We ran HSE06 hybrid DFT on the (001) surface of BaCrF4 in I4/mcm (ending in half a plane of Cr over 2 F, from the bulk band edges) and found that its conduction band minimum below the vacuum level is 2.16 eV.
When the (010) NbVO5 surface in #11 (5.5 Å film) is calculated with HISS, the conduction band minimum below the vacuum level is 4.39 eV.